compound	space group	method	volume of the unit cell [Å³]	number of formula units Z
Pb4Se3S	Pm-3m	DFT (PBE)	235.2	1